DFT results

NiHf<sub>2</sub>Si<sub>2</sub> (P4/mbm) was studied in DFT-PBEsol, where its unit-cell volume (10 atoms) equals 153.2 Å³ and its volume per atom equals 15.32 Å³. NaIr5Zn2Al2As (I4/mmm) was studied in DFT-r2SCAN, where its unit-cell volume equals 663.1 Å³ and its number of atoms in the cell equals 44. Within PET-OMAD-S (machine-learned potential), GaIrBa<sub>2</sub> (R3m) is found to have a unit-cell volume (hexagonal axes) of 442.7 Å³, a number of atoms in the cell of 12 and a volume per atom of 36.89 Å³. AgSbTeO6 (P-31c) was studied in DFT-r2SCAN, where its unit-cell volume equals 248.2 Å³ and its number of atoms in the cell equals 18. Within HSE06+D3, AgSbTeSe (R3m) is found to have a unit-cell volume (hexagonal axes) of 293.4 Å³ and a number of atoms in the cell of 12. Zn<sub>3</sub>CaBa<sub>2</sub>O<sub>3</sub>S<sub>3</sub> (R3) was studied in optPBE-vdW, where its unit-cell volume (hexagonal axes) equals 736.8 Å³ and its number of atoms in the cell equals 36. SnHgBeSe<sub>4</sub> (I-4) was studied in DFT-HSE06, where its unit-cell volume equals 366.2 Å³, its number of formula units Z equals 2 and its volume per atom equals 26.16 Å³. Zn4SeTe3 (P-4m2) was studied in PBE+D3, where its unit-cell volume equals 217.9 Å³, its number of formula units Z equals 1 and its volume per atom equals 27.23 Å³. alpha-aluminium fluoride (R-3c) was studied in DFT-r2SCAN, where its unit-cell volume (hexagonal axes) equals 257.8 Å³ and its number of formula units Z equals 6. YFe6Ge6 (Cmcm) was studied in DFT-PBE, where its unit-cell volume equals 739.4 Å³ and its number of formula units Z equals 4. Within r2SCAN+rVV10, Ca<sub>2</sub>SrBaS<sub>8</sub> (P2) is found to have a unit-cell volume of 303.3 Å³, a number of formula units Z of 1 and a volume per atom of 25.27 Å³. Within DFT-r2SCAN, W<sub>3</sub>Zr<sub>4</sub> (P6/mmm) is found to have a unit-cell volume (Z = 1) of 137.9 Å³. ZnBa<sub>3</sub>P<sub>2</sub>Te (P4/mmm) was studied in DFT-PBE, where its unit-cell volume (7 atoms) equals 256.6 Å³ and its volume per atom equals 36.66 Å³. Within EAM (force field), Ni<sub>3</sub>Pd<sub>2</sub>Co<sub>2</sub> (Imm2) is found to have a unit-cell volume of 171.9 Å³, a number of formula units Z of 2 and a volume per atom of 12.28 Å³. Within PET-OMat-S (machine-learned potential), ordered TaGe<sub>0.75</sub>Sn<sub>0.25</sub> (Pm) is found to have a unit-cell volume (8 atoms) of 155.0 Å³. Within r2SCAN+rVV10, HgCaNa<sub>2</sub> (P4mm) is found to have a unit-cell volume (Z = 2) of 251.7 Å³.